DFT results

Calculations on Lu2CuAl in P4/mmm, tetragonal with DFT (r2SCAN) yield a cell volume (4 atoms) of 82.08 Å³.

With HISS, we obtain for SnSiGe2 in P-4m2, tetragonal a volume of the unit cell of 97.31 Å³ and a number of formula units Z of 1.

Calculations on Fe4Co3Pd in Im-3m, cubic with r2SCAN+rVV10 yield a unit cell volume (16 atoms) of 192.5 Å³.

Calculations on Li2Ba3Au4 in I4/mmm, tetragonal with DFT (r2SCAN) yield a unit cell volume (Z = 2) of 488.9 Å³.

Calculations on MnFeCo6 in P4/mmm with DFT-PBE yield a volume of the conventional unit cell (Z = 1) of 88.24 Å³.

With DFT (r2SCAN), we obtain for Gd2Hf3 in Cmcm, orthorhombic a unit cell volume (Z = 4) of 534.6 Å³.

Calculations on KLaZn2Sb2O in P4/nmm, tetragonal with r2SCAN+rVV10 yield a cell volume V (14 atoms) of 331.7 Å³.

Calculations on BaCu2AsF in R-3m, rhombohedral with hybrid DFT (HSE06) yield a cell volume (hexagonal axes) of 563.1 Å³ and a number of formula units Z of 6.

Calculations on RuFeAl2 in Fm-3m with PET-OMat-S (machine-learned potential) yield a unit-cell volume of 205.7 Å³ and a number of atoms in the cell of 16.

With hybrid DFT (HSE06), we obtain for HgMnTeO6 in P312, trigonal a conventional cell volume (9 atoms) of 110.6 Å³.

With PET-OMat-S (machine-learned potential), we obtain for MgCd3Te4 in P-43m a conventional cell volume of 287.0 Å³ and a number of formula units Z of 1.

Calculations on Ga3PSb2 in Imm2, orthorhombic with PET-OMat-S (machine-learned potential) yield a unit cell volume of 319.8 Å³ and a number of atoms in the cell of 12.

With DFT (r2SCAN), we obtain for Ni2O3 in R-3, rhombohedral a volume of the conventional unit cell (hexagonal axes) of 268.2 Å³ and a number of atoms in the cell of 30.

With DFT-PBE, we obtain for V2Nb2MoC5 in R-3m, rhombohedral a unit-cell volume (hexagonal axes) of 306.3 Å³ and a number of atoms in the cell of 30.

Calculations on LaAgAs in P-6m2, hexagonal with DFT-PBEsol yield a volume of the conventional unit cell (Z = 1) of 69.31 Å³.

With DFT (r2SCAN), we obtain for AlBO3 in Pnma, orthorhombic a conventional cell volume of 163.2 Å³, a number of formula units Z of 4 and a volume per atom of 8.160 Å³.

Calculations on ZrPt2O6 in P-31m, trigonal with BLYP yield a unit-cell volume (9 atoms) of 109.6 Å³.

With MACE-MPA-0 (machine-learned potential), we obtain for WRh in Amm2, orthorhombic a cell volume V (Z = 6) of 180.9 Å³.

With DFT (r2SCAN), we obtain for Nb8N in P42/mnm a unit cell volume (18 atoms) of 301.0 Å³.

Calculations on SnOS in P4/nmm, tetragonal with DFT-PBEsol yield a unit-cell volume of 93.72 Å³, a number of formula units Z of 2 and a volume per atom of 15.62 Å³.

With DFT (r2SCAN), we obtain for Sc2NpO6 in P42/mnm, tetragonal a unit cell volume of 229.5 Å³, a number of atoms in the cell of 18 and a volume per atom of 12.75 Å³.

Calculations on MoReS3Te in Pm, monoclinic with r2SCAN+D3(BJ) yield a unit cell volume of 117.7 Å³, a number of atoms in the cell of 6 and a volume per atom of 19.61 Å³.

With vdW-DF-C09, we obtain for AgIn2LaBi2 in P-3m1, trigonal a cell volume V (Z = 1) of 161.9 Å³.

With r2SCAN+U, we obtain for Bi4Mn3ScO12 in C2, monoclinic a unit cell volume of 511.6 Å³, a number of formula units Z of 2 and a volume per atom of 12.79 Å³.